Simulation summary

When Cu$_{2}$HfK$_{2}$Te$_{4}$ [C2/m] is calculated with r²SCAN+rVV10, the energy above hull is 0.0 meV/atom, the cohesive energy is 3.81 eV/atom, the states at Fermi level is 0.10 per eV per atom, the unenhanced Sommerfeld coefficient is 2.16 mJ/(mol K²), the density is 5.95 g/cm³ and the formation energy with spin-orbit coupling is -0.828 eV/atom.
When AuHf$_{2}$Mo [P4/mmm] is calculated with PBEsol+DMFT, the electronic heat capacity coefficient γ is 7.524 mJ/(mol K²).
When Pd$_{9}$Ta$_{2}$Y [P4/mmm] is calculated with r²SCAN, the energy above hull is 77 meV/atom, the cohesive energy is 5.29 eV/atom, the states at Fermi level is 0.83 per eV per atom, the unenhanced Sommerfeld coefficient is 23.5 mJ/(mol K²), the density is 12.29 g/cm³ and the formation energy with spin-orbit coupling is -0.549 eV/atom.
When CoLa$_{2}$Pd [Amm2] is calculated with r²SCAN, the energy above hull is 112 meV/atom, the cohesive energy is 4.52 eV/atom, the states at Fermi level is 0.48 per eV per atom, the unenhanced Sommerfeld coefficient is 4.48 mJ/(mol K²) and the density is 7.56 g/cm³.
When Co$_{4}$Ge$_{4}$La$_{3}$ [I$\bar{4}$3m] is calculated with r²SCAN, the energy above hull is 40 meV/atom, the cohesive energy is 4.75 eV/atom, the states at Fermi level is 0.43 per eV per atom, the unenhanced Sommerfeld coefficient is 11.1 mJ/(mol K²) and the density is 7.60 g/cm³.
We ran PBEsol+DMFT on AgHgLa$_{4}$Ni$_{8}$Sb$_{6}$ [I$\bar{4}$2m] and found that its electronic heat capacity coefficient γ is 25.18 mJ/(mol K²).
We ran PET-OMAD-S (machine-learned potential) on Al$_{2}$InSb$_{3}$ [Pmn2$_{1}$] and found that its lowest optical phonon at the zone centre (negative if imaginary) is 34.60 cm⁻¹, its mean linear thermal expansion coefficient at 300 K is 3.869 10⁻⁶/K, its mean Grüneisen parameter at 300 K is 0.443, its heat capacity at constant pressure at 300 K is 139.92 J/(mol K) and its entropy at 298.15 K is 225.06 J/(mol K).
We ran PBEsol+DMFT on CoV [Pm$\bar{3}$m] (-1% [110] uniaxial strain) and found that its electronic heat capacity coefficient γ is 24.62 mJ/(mol K²).